formula; space group; system; functional; remark; formation energy with Fermi level in mid gap [eV]
wurtzite ZnSe; P63mc; O on Se's site, in the growth that favours it most; r2SCAN with HSE06 band edges; -; 1.02
TmOI; P4/nmm; interstitial H, in the growth that favours it most; r2SCAN+rVV10 with HSE06 band edges; -; 2.58
kesterite CZTSe; I-4; missing copper atom, Wyckoff 2a (0, 0, 0), at the chemical potential limit that most favors the defect; r2SCAN with HSE06 band edges; -; 0.34
B₂O₅Pb₂; P1; europium atom occupying a lead lattice site, Wyckoff 1a (0.66, 0.47, 0.66), at the chemical potential limit that most favors the defect; r2SCAN with HSE06 band edges; -; 0.99
Rb2SeI2Cl4; I4/m; S on Cl's site, in equilibrium with the phases into which the crystal would decompose; r2SCAN+rVV10 with HSE06 band edges; -; 0.82
SrHfO₃ (strontium hafnate); Pnma; missing hafnium atom, optimal growth conditions for forming the defect; r2SCAN with HSE06 band edges; further charges may be stable; 1.93
antiperovskite BiNSr₃; -; native bismuth interstitial, optimal growth conditions for forming the defect; r2SCAN+rVV10 with HSE06 band edges; -; 3.97
AgCuGa₂Se₄; I-4; nitrogen atom occupying a selenium lattice site, optimal growth conditions for forming the defect; r2SCAN with HSE06 band edges; -; 2.31
sulvanite-type copper vanadium telluride; -; missing tellurium atom, optimal growth conditions for forming the defect; r2SCAN+rVV10 with HSE06 band edges; -; 2.93
O₉Te₂V₂; P2₁/c; hydrogen in an interstitial position, optimal growth conditions for forming the defect; r2SCAN with HSE06 band edges; -; -0.08
Ba₅O₆Sr; C2/m; missing strontium atom, optimal growth conditions for forming the defect; r2SCAN with HSE06 band edges; further charges may be stable; 0.26
Al₃C₃Sc; P6₃/mmc; silicon atom occupying an aluminum lattice site, Wyckoff 2c, x = 1/3, y = 2/3, z = 0.25, under growth conditions that most favour this defect; r2SCAN with HSE06 band edges; further charges may be stable; -0.19
normal spinel magnesium aluminate; -; lithium atom occupying a magnesium lattice site, optimal growth conditions for forming the defect; r2SCAN with HSE06 band edges; further charges may be stable; -0.03
FeAs₂ (iron diarsenide); Pnnm; carbon atom occupying an arsenic lattice site, optimal growth conditions for forming the defect; r2SCAN with HSE06 band edges; further charges may be stable; 3.38
beta-zinc oxalate; -; chlorine atom occupying an oxygen lattice site, Wyckoff position 4e (0.2, 0.2, 0.82), at the chemical potential limit most favorable to the defect; r2SCAN with HSE06 band edges; -; 2.33
tetragonal tin monoxide; -; copper in an interstitial position, optimal growth conditions for forming the defect; r2SCAN+rVV10 with HSE06 band edges; -; 1.85
Ba₄O₁₉Sb₆; I23; missing antimony atom, optimal growth conditions for forming the defect; r2SCAN with HSE06 band edges; -; 7.52
AlSb₃Sr₃; Cmce; erbium atom occupying a strontium lattice site, at (0, 0.19, 0.15), Wyckoff 8f, defect E_form minimized over allowed chemical potentials; r2SCAN+rVV10 with HSE06 band edges; further charges may be stable; 0.71
ordered MgTe₀.₅Se₀.₅; P3m1; missing magnesium atom, Wyckoff 1a (0, 0, 0), at the chemical potential limit that most favors the defect; r2SCAN+rVV10 with HSE06 band edges; -; 1.81
AlCdSbTe; R3m; oxygen atom occupying an antimony lattice site, optimal growth conditions for forming the defect; r2SCAN+rVV10 with HSE06 band edges; -; 3.17
ordered Sb₂Se₀.₇₅S₂.₂₅; P-1; hydrogen in an interstitial position, optimal growth conditions for forming the defect; r2SCAN+rVV10 with HSE06 band edges; -; 0.84
YGG (yttrium gallium garnet); -; silicon atom occupying a gallium lattice site, Wyckoff 24d, x = 0.38, y = 0, z = 0.25, optimal growth conditions for forming this defect; r2SCAN with HSE06 band edges; -; -1.23